DFT results

Q: What does r²SCAN give for cubic InHfF6 (Fm-3m)?
A: The field gradient's asymmetry (F) is 0.00.

Task: estimate the r²SCAN result for tetragonal LaAu4In2 (I4/mmm).
Answer: field gradient's asymmetry (La) 0.00, field gradient Vzz (In) 0.73 ×10²¹ V/m² and field gradient's asymmetry (In) 0.00

Task: estimate the r²SCAN result for rhombohedral LiLa2Al3 (R-3m).
Answer: field gradient's asymmetry (Al) 0.20, quadrupole coupling size (Al) 6.75 MHz and highest NQR line (Al) 2.01 MHz

Q: What does r²SCAN give for Ba8Sr6Pt (R-3)?
A: The field gradient's asymmetry (Sr) is 0.61.